DFT results

## RaZnOS (Cmcm)
r2SCAN shifted to the HSE06 gap results
refractive index at 589 nm for light polarized along a: 2.31
index of refraction for b-polarized light (589 nm): 2.20
index of refraction for c-polarized light (589 nm): 2.13